{"formula": "YScO3", "sg": "Ibca", "case": "(111) surface, ending in O over 2 O, from the bulk band edges", "xc": "HSE06", "E_vac − E_CBM [eV]": 1.34}